Calculated properties

Q: What does r²SCAN+rVV10 give for Sr2AgBiS4 (P2/m)?
A: The ΔH_f is -1.3 eV/atom.

Task: estimate the LDA result for MgSc2Sn2 (P4/mbm) (remark: doubtful: it includes the strain energy of another functional's geometry).
Answer: ΔH_f -0.6 eV/atom

Q: What does r2SCAN give for Zr2CSe MAX phase (P63/mmc)?
A: The ΔH_f is -1.4 eV/atom.

Q: What does r²SCAN+rVV10 give for Rb2CuPd2S4 (Cmcm)?
A: The ΔH_f is -0.8 eV/atom.

Task: estimate the PBEsol result for Fe6PbSi (P4/mmm).
Answer: ΔH_f 0.0 eV/atom

Task: estimate the PET-OMat-S (machine-learned potential) result for Mn3ReGa4Si4 (I4mm).
Answer: ΔH_f -0.3 eV/atom

Q: What does r2SCAN give for LaIr2Si2 (P4/nmm)?
A: The ΔH_f is -1.1 eV/atom.

Q: What does r²SCAN+D3(BJ)-ATM give for LuAs2O4Cl (P4/mmm)?
A: The ΔH_f is -1.9 eV/atom.

Q: What does r²SCAN+D3(BJ) give for ordered GaP0.75As0.25 (R3m) (remark: doubtful: it includes the strain energy of another functional's geometry)?
A: The ΔH_f is -0.5 eV/atom.

Q: What does PBEsol give for InAl3N3P (Pm)?
A: The ΔH_f is -0.8 eV/atom.

Q: What does HSE06 give for PtPd3Ge2Si2 (Amm2) (remark: doubtful: it includes the strain energy of another functional's geometry)?
A: The ΔH_f is -0.6 eV/atom.

Q: What does HSE06 give for Sr7Ti6Ir2VO24 (P1)?
A: The ΔH_f is -2.8 eV/atom.